Computed values

| Crystal | Symmetry | Method | Bulk modulus B0 [GPa] |
|---|---|---|---|
| CuPdTeO₆ | C2/c, #15 | r2SCAN meta-GGA | 126 |